[r2SCAN] Pd6Te5S (R32, No. 155): volume of the conventional unit cell (hexagonal axes, 36 atoms) = 751.7 Å³, volume per atom = 20.88 Å³
[SevenNet-l3i5 (machine-learned potential)] SnHgLa2O6 (R-3, No. 148): volume of the conventional unit cell (hexagonal axes) = 472.3 Å³, number of formula units Z = 3
[r2SCAN+rVV10] Rb3YB2O6 (P-3m1, No. 164): volume of the conventional unit cell (Z = 1) = 188.6 Å³
[HSE06] GaAuBa4 (P4/mmm, No. 123): volume of the conventional unit cell = 265.2 Å³, number of formula units Z = 1, volume per atom = 44.21 Å³
[SevenNet-l3i5 (machine-learned potential)] cotunnite (PbCl2) (Pnma) (remark: doubtful: it relaxed to a cell whose proportions differ from the given one's by over 8%): volume of the conventional unit cell (12 atoms) = 367.5 Å³, volume per atom = 30.63 Å³
[rVV10] C6H14Cl4CoSb2 (P2_1/c, No. 14): volume of the conventional unit cell (Z = 4) = 1388 Å³
[r2SCAN] Cu3TiSi3 (Amm2, No. 38): volume of the conventional unit cell (Z = 4) = 355.6 Å³
[r2SCAN] HfO2 (Pca21): volume of the conventional unit cell = 131.7 Å³, number of atoms in the cell = 12, volume per atom = 10.98 Å³